Simulation summary

| crystal | symmetry | case | theory | remark | result |
|---|---|---|---|---|---|
| Be4 Fe1 Ni1 | P4/mmm, No. 123 | no spin | DFT-r2SCAN | - | energy of formation -0.11 eV per atom |
| CeNi4Ga | Cmmm | - | DFT-PBEsol | - | density 8.96 g/cm³; states at Fermi level 0.95 per eV per atom |
| Fe1 Na2 O3 | C2, No. 5 | double counting: following, kelvin: 600 | PBEsol+DMFT at 600 K | - | magnetic ions' share of the states at the poorer edge of the gap by DMFT, taken as 0 if there is no gap or a wide band sets it 3 % |
| MgS | P63mc | - | BLYP | - | hole mass (harmonic mean over directions) 0.794 m_e |
| B12 Co2 V5 | Immm, No. 71 | - | DFT-PBE | - | energy of formation -0.68 eV per atom |
| Mg1 Ni2 Si2 Ti1 | P21/m, No. 11 | - | DFT-r2SCAN | - | density 5.06 g/cm³; energy above competing phases 18 meV/atom; cohesive energy 4.80 eV/atom; states at Fermi level 0.48 per eV per atom |
| Ag1 Cd1 I6 Sc1 | P312, No. 149 | anion: I | r2SCAN+rVV10 | - | energy of hydrolysis to HI -0.13 eV per H₂O |
| Ba1 O4 Yb3 | Pm-3m, No. 221 | - | DFT-r2SCAN | - | net moment 0.00 μB per atom |
| defect chalcopyrite HgAl2Te4 | - | - | r2SCAN+rVV10 | - | change of the mean refractive index with pressure 23.28 10⁻³ per GPa; largest stress-optic coefficient 42.28 per TPa; largest acousto-optic figure of merit for longitudinal sound 32.95 10⁻¹⁵ s³/kg; largest Brillouin figure n⁷p²/ρv 830 10⁻⁹ m² s/kg |
| Bi2 Tl1 | P6/mmm, No. 191 | - | DFT-r2SCAN | - | width of the hyperbolic range of photon energy 0.00 eV; chroma C* 7; lightness L* 86; redness a* 5; yellowness b* 5; least plasma energy over polarisations 7.10 eV |
| Ca2 Cr1 O3 | Immm, No. 71 | - | DFT-HSE06 | - | net moment 0.00 μB per atom |
| Tb3ONSe2 | C2/m | - | r2SCANh | 4f levels left out | calculated least direct gap 3.03 eV |
| Sc2AlN3 | I4/mmm | +1.5% uniaxial strain along [001] | PBEsol on HSE06 bands + spin-orbit coupling | - | electron mobility at 300 K (mean over directions) 483.2 cm²/(V s); electron mobility at 300 K (along the stress) 66.97 cm²/(V s); electron mobility at 300 K (across the stress, on average) 691.3 cm²/(V s); hole mobility at 300 K (mean over directions) 285.4 cm²/(V s); hole mobility at 300 K (along the stress) 166.3 cm²/(V s); hole mobility at 300 K (across the stress, on average) 345.0 cm²/(V s) |
| MgCNi3 | Pm-3m | at 12 GPa | DFT-PBE | - | density of states within about 0.2 eV of the Fermi level 0.870 states/eV per atom |
| Cu1 Mn1 Zn1 | I4mm, No. 107 | - | DFT-PBE | - | density 7.70 g/cm³; energy above competing phases 120 meV/atom; cohesive energy 2.79 eV/atom; states at Fermi level 0.62 per eV per atom |
| Cu1 Rb3 Si4 | Ama2, No. 40 | - | DFT-r2SCAN | - | density 2.83 g/cm³; cohesive energy 3.18 eV/atom |